DFT results

crystal	symmetry	functional	result
TiRhPtZn	I-4m2, No. 119	DFT (r2SCAN)	mean Bader charge (Ti) 1.58 e; mean Bader charge (Rh) -0.72 e; mean Bader charge (Pt) -1.22 e; mean Bader charge (Zn) 0.36 e
ErPtZn	Pnma, No. 62	DFT (r2SCAN)	elastic constant (C11) 162 GPa; elastic constant (C12) 113 GPa; elastic constant (C13) 76.1 GPa; elastic constant (C22) 142 GPa; elastic constant (C23) 114 GPa; elastic constant (C33) 168 GPa